According to r2SCAN+rVV10, monoclinic C5H3AgO3 in P2_1/c has a mh* (DOS) of 4.9 m₀, a VB effective density of states at 300 K of 2.7e+20 cm⁻³ and an energy spacing of the two uppermost valence bands of 0.00 eV.
According to r2SCAN+rVV10, KHSO5·H2O in C2/c has a mh* (DOS) of 16 m₀, a VB effective density of states at 300 K of 1.6e+21 cm⁻³ and an energy spacing of the two uppermost valence bands of 0.00 eV.
At the r2SCAN+rVV10 level, Sc(SeH)Se in Pmn21 shows a mh* (DOS) of 0.59 m₀, a VB effective density of states at 300 K of 1.1e+19 cm⁻³ and an energy spacing of the two uppermost valence bands of 0.09 eV.
At the r2SCAN+rVV10 level, monoclinic PbCd2Br6 in C2/m shows a mh* (DOS) of 4.1 m₀, a VB effective density of states at 300 K of 2.1e+20 cm⁻³ and an energy spacing of the two uppermost valence bands of 0.53 eV.
According to r2SCAN+rVV10, monoclinic ZrSe2I2 in C2/m has a mh* (DOS) of 4.0 m₀, a VB effective density of states at 300 K of 2e+20 cm⁻³ and an energy spacing of the two uppermost valence bands of 0.07 eV.
According to r2SCAN+rVV10, monoclinic Mg4NCl5 in C2/m has a mh* (DOS) of 6.0 m₀, a VB effective density of states at 300 K of 3.7e+20 cm⁻³ and an energy spacing of the two uppermost valence bands of 0.28 eV.
At the r2SCAN+rVV10 level, monoclinic Li(NH3)At in P2_1 shows a mh* (DOS) of 2.5 m₀, a VB effective density of states at 300 K of 9.8e+19 cm⁻³ and an energy spacing of the two uppermost valence bands of 0.04 eV.
According to r2SCAN+rVV10, monoclinic Bi3InSe6 in P2_1/m has a mh* (DOS) of 1.6 m₀, a VB effective density of states at 300 K of 5e+19 cm⁻³ and an energy spacing of the two uppermost valence bands of 0.09 eV.
According to r2SCAN+rVV10, orthorhombic LuScS2Cl2 in Pmm2 has a mh* (DOS) of 2.0 m₀, a VB effective density of states at 300 K of 7.1e+19 cm⁻³ and an energy spacing of the two uppermost valence bands of 0.07 eV.
At the r2SCAN+rVV10 level, monoclinic Tl2HfI4Cl2 in C2/m shows a mh* (DOS) of 1.8 m₀, a VB effective density of states at 300 K of 6.1e+19 cm⁻³ and an energy spacing of the two uppermost valence bands of 0.26 eV.
At the r2SCAN+rVV10 level, orthorhombic BaH2At in Fmmm shows a mh* (DOS) of 2.8 m₀, a VB effective density of states at 300 K of 1.2e+20 cm⁻³ and an energy spacing of the two uppermost valence bands of 0.89 eV.
At the r2SCAN+rVV10 level, monoclinic Hg3SbBr3 in Pm shows a mh* (DOS) of 0.62 m₀, a VB effective density of states at 300 K of 1.2e+19 cm⁻³ and an energy spacing of the two uppermost valence bands of 0.54 eV.